Formula & Symmetry & Case & Method & Remark & bb component of the lattice thermal conductivity tensor at 300 K (BTE with MLIP force constants) [W/m·K] & Lattice thermal conductivity along [001] at 300 K obtained by solving the BTE with MLIP force constants [W/m·K] \\
\hline
Fe4Sb2O9 & Pbam, orthorhombic & temperature: 300 & Boltzmann equation in PET-OMat, on a structure that the potential relaxed and DFT didn't & without scattering by spins & 5.20 & 5.28 \\